DFT results

Formula, Space group, Method, Result
K6CdTe4, P63mc, PBE, cell volume 917.9 Å³; number of formula units Z 2
Co1 H4 K2 O10 Se2, P-1, PBEsol, volume of the conventional unit cell (Z = 1) 237.6 Å³
Sr2CoMnO5, Ima2, PBE+U, volume of the unit cell 495.4 Å³; number of atoms in the cell 36; volume per atom 13.76 Å³
Bi1 H1 Mg1 Pb1, P4/nmm, vdW-DF3-opt1, conventional cell volume 180.9 Å³; number of atoms in the cell 8
O6 Sc1 V2, P-1, r2SCAN+U, unit cell volume (18 atoms) 201.6 Å³; volume per atom 11.20 Å³
Cu2MgO3, Pmmn, r2SCAN+U, unit cell volume 118.9 Å³; number of atoms in the cell 12
B1 Cl1 K4 N2, Pmm2, r2SCAN, volume of the unit cell 1924 Å³; number of atoms in the cell 80; volume per atom 24.05 Å³
Na1 Nb1 S1 Se1, P6_3mc, r2SCAN, unit cell volume 153.0 Å³; number of formula units Z 2